Simulation summary

Cs2Mg3SnP4 (Cm), (100) surface by r2SCAN (remark: may be polar) -> E_surf 0.37 J/m²